Calculated properties

* Pt3RbCsS4 (Fmm2): DFT (PBEsol) unit cell volume 923.1 Å³, number of atoms in the cell 36, volume per atom 25.64 Å³
* Li3Ag2AuAt6 (P31m): N12 cell volume 442.0 Å³, number of formula units Z 1
* Bi4Ti3Y (Fmmm): DFT (r2SCAN) cell volume V (Z = 8) 1510 Å³
* CsPbCl3 (R-3): r2SCAN+rVV10 conventional cell volume (hexagonal axes) 1125 Å³, number of formula units Z 6, volume per atom 37.49 Å³
* Pb4AuRh (I422): PET-OMAD-S (machine-learned potential) cell volume V (12 atoms) 280.5 Å³
* IrSi3 (P63mc): MS2 conventional cell volume 121.6 Å³, number of atoms in the cell 8, volume per atom 15.20 Å³
* AlMo4Ti (C2/m): DFT (r2SCAN) unit cell volume (Z = 2) 187.1 Å³, volume per atom 15.59 Å³
* SiC (P63/mmc): DFT (PBE) cell volume V (Z = 2) 33.87 Å³
* Zn3HgCd2S6 (P3m1): optB86b-vdW unit cell volume (12 atoms) 271.0 Å³
* SnCs2Br2ClI3 (Fmm2): DFT (PBE) volume of the conventional unit cell 1582 Å³, number of atoms in the cell 36
* Ba2SmInTe5 (Cmc21): DFT (PBE) volume of the unit cell (Z = 4) 1359 Å³
* ZnBi2B2O7 (Pba2): hybrid DFT (HSE06) volume of the conventional unit cell (Z = 4) 587.5 Å³
* Na2BaSe2O6 (P-1): DFT (r2SCAN) cell volume V 186.3 Å³, number of atoms in the cell 11
* Ru2HfSb2 (I4/mmm): DFT (r2SCAN) volume of the conventional unit cell 197.4 Å³, number of atoms in the cell 10, volume per atom 19.74 Å³
* Au4Sc (I4/m): DFT (r2SCAN) cell volume V (10 atoms) 177.1 Å³
* Au2Pd4PtNi (I4/mmm): DFT (r2SCAN) unit cell volume 242.8 Å³, number of atoms in the cell 16, volume per atom 15.18 Å³